{"compound": "tetragonal SrCa2F6", "space_group": "I4/mmm, tetragonal", "method": "DFT (r2SCAN)", "shear modulus [GPa]": 39.9, "Young's modulus [GPa]": 103, "Poisson ratio": 0.29, "density [g/cm³]": 3.63, "hydrostatic bulk modulus [GPa]": 83.8, "universal anisotropy index": 0.28}
{"compound": "orthorhombic Nd2Al3Ge4", "space_group": "Cmce, orthorhombic", "method": "DFT (r2SCAN)", "states at the Fermi level [per eV per atom]": 0.23}
{"compound": "rhombohedral Ba5Mo3Tc2O15", "space_group": "R-3m, rhombohedral", "system": "double counting: following, bands: r2scan, kelvin: 600", "method": "r²SCAN+DMFT at 600 K", "magnetic ions' share of the states at the poorer edge of the gap by DMFT, taken as 0 if there is no gap or a wide band sets it [%]": 0.00}
{"compound": "orthorhombic Sr2MnHfS5", "space_group": "Cmc2_1, orthorhombic", "method": "DFT (r2SCAN)", "shear modulus [GPa]": 26.2, "Young's modulus [GPa]": 65.5, "Poisson ratio": 0.25, "density [g/cm³]": 4.52, "hydrostatic bulk modulus [GPa]": 41.6, "universal anisotropy index": 0.82}
{"compound": "rhombohedral NaAcSeTe", "space_group": "R3m, rhombohedral", "method": "PET-OMat-S (machine-learned potential)", "volume [Å³/atom]": 34.2}
{"compound": "stannite Cu2HgGeS4(101) slab", "system": "outermost layer a half layer of Hg, subsurface S", "method": "DFT (r2SCAN)", "tensile surface stress averaged over directions [N/m]": -0.3}
{"compound": "rhombohedral Li2Ba2PtO6", "space_group": "R-3m, rhombohedral", "method": "DFT (r2SCAN)", "calculated band gap [eV]": 0.00}
{"compound": "BaBiSbO6", "space_group": "P-31c", "system": "Sb vacancy", "method": "r²SCAN with HSE06 band edges", "emission width at 300 K (electron capture at charge +2) [eV]": 0.54}
{"compound": "tetragonal Ta2MoPd", "space_group": "P4/mmm, tetragonal", "method": "EAM (force field)", "lowest optical phonon at the zone centre (negative if imaginary) [cm⁻¹]": 102.0}
{"compound": "PtF6", "space_group": "Pnma", "method": "r²SCAN+rVV10", "electrons per atom (filled shells, Pt 5d)": 6.8, "band centre from the Fermi level (filled shells, Pt 5d) [eV]": -5.56, "electrons per atom (filled shells, F 2p)": 5.4, "band centre from the Fermi level (filled shells, F 2p) [eV]": -3.17}
{"compound": "trigonal Hf2ZrSeTe5", "space_group": "P3m1, trigonal", "method": "HSE06+D3(BJ)", "volume [Å³/atom]": 27.3}
{"compound": "YCu2Sn2", "space_group": "C2/m", "method": "DFT (r2SCAN)", "states at the Fermi level per eV per atom of its element (Y 4d)": 0.43, "states at the Fermi level per eV per atom of its element (Cu 3d)": 0.054, "states at the Fermi level per eV per atom of its element (Sn 5s)": 0.027, "states at the Fermi level per eV per atom of its element (Sn 5p)": 0.20}
{"compound": "Ca2GeS4", "space_group": "P21", "method": "DFT (r2SCAN)", "mean electron mass [m_e]": 0.97}
{"compound": "rhombohedral Nb3O", "space_group": "R-3c, rhombohedral", "method": "DFT (r2SCAN)", "permittivity at 633 nm (ε1)": 3.2, "permittivity at 633 nm (ε2)": 29}
{"compound": "tetragonal BeCN2", "space_group": "I-4m2, tetragonal", "method": "r²SCAN+rVV10", "density [g/cm³]": 2.17, "energy above competing phases [meV/atom]": 73, "cohesive energy [eV/atom]": 5.87}
{"compound": "cubic stannic selenide", "space_group": "Fd-3m, cubic", "method": "r²SCAN+rVV10", "rms displacement along one axis at 0 K (Sn) [Å]": 0.039, "rms displacement along one axis at 0 K (Se) [Å]": 0.043}